First-principles data

r²SCAN run on weberite-type Dy3O7Ta [C222_1] finished: energy separation ΔE to the next valence band = 0.06 eV
r²SCAN run on orthorhombic CaMgO4Pb [Imma] finished: energy separation ΔE to the next valence band = 0.22 eV
r²SCAN run on monoclinic neodymium disilicate [P2_1/c] finished: energy separation ΔE to the next valence band = 0.00 eV
r2SCAN+rVV10 run on monoclinic Cl6CsIn3K2 [C2/m] finished: energy separation ΔE to the next valence band = 0.55 eV
r²SCAN run on tetragonal FO2PbSc [P4mm] finished: energy separation ΔE to the next valence band = 0.85 eV
r2SCAN+rVV10 run on monoclinic C13H17NO4S [P2_1] finished: energy separation ΔE to the next valence band = 0.00 eV
r²SCAN run on tetragonal K2O7RaTa2 [I4/mmm] finished: energy separation ΔE to the next valence band = 0.00 eV
r2SCAN+rVV10 run on monoclinic Rb2S7Sb4 [P2_1/c] finished: energy separation ΔE to the next valence band = 0.07 eV
r2SCAN+rVV10 run on monoclinic RbS3Ta [P2_1/m] finished: energy separation ΔE to the next valence band = 0.19 eV
r2SCAN+rVV10 run on rhombohedral ScTe6Y3 [R-3] finished: energy separation ΔE to the next valence band = 0.00 eV
r2SCAN+rVV10 run on monoclinic Cl4IrK [C2/c] finished: energy separation ΔE to the next valence band = 0.00 eV
r2SCAN+rVV10 run on TlIn3Br4 [Cmmm] finished: energy separation ΔE to the next valence band = 0.36 eV
r²SCAN run on monoclinic K6Mg2O5 [C2/m] finished: energy separation ΔE to the next valence band = 0.02 eV
r²SCAN run on K4BaV6O18 [R3c] finished: energy separation ΔE to the next valence band = 0.00 eV
r2SCAN+rVV10 run on triclinic C35H33NO4S [P1] finished: energy separation ΔE to the next valence band = 0.16 eV
r2SCAN+rVV10 run on triclinic BaCl8H2Pd [P-1] finished: energy separation ΔE to the next valence band = 0.23 eV